DFT results

- Cu4InGa11As8S8 [P-4m2]: DFT (r2SCAN) total magnetic moment 0.00 μB/formula unit
- Gd₄BiO₄Br [No. 65]: r2SCAN+rVV10 magnetic moment 0.00 μB/formula unit
- BaOs2O6 [Cmmm]: DFT (r2SCAN) net magnetic moment per formula unit 0.00 μB
- HgB₂C₈N₈ [No. 164]: HSE06+D3 magnetic moment per formula unit 0.00 μB
- CaRuRh₂B₂ [No. 65]: DFT (r2SCAN) magnetic moment per formula unit 0.00 μB
- TaFe [No. 166]: DFT (r2SCAN) magnetic moment 0.00 μB/formula unit
- V₂Mn₉FeO₁₆ [No. 12]: DFT (r2SCAN) (remark: another spin order may be lower) net moment 11.00 μB/formula unit
- PrPd2Si2 [I4/mmm]: DFT (PBE) (remark: 4f moments left out) magnetic moment 0.00 μB per formula unit
- Heusler Ru₂TaAl [No. 225]: DFT (PBE) net magnetic moment 0.00 μB per formula unit
- FeSi-type cobalt monosilicide: revTPSS total spin moment per formula unit 0.00 μB
- Fe₂PtB₂ [No. 127]: DFT-LDA (remark: another spin order may be lower) total magnetic moment 3.81 μB/formula unit
- CdMnTe2 [P4/mmm]: DFT (r2SCAN) (remark: not the ground state) magnetic moment 4.90 μB/formula unit